We ran r2SCAN+rVV10 on In2Se3-tet/PtSSe bilayer and found that its binding energy per unit area is 13.03 meV Å⁻², its d_interlayer is 3.519 Å and its interface dipole Δ is -0.04 eV.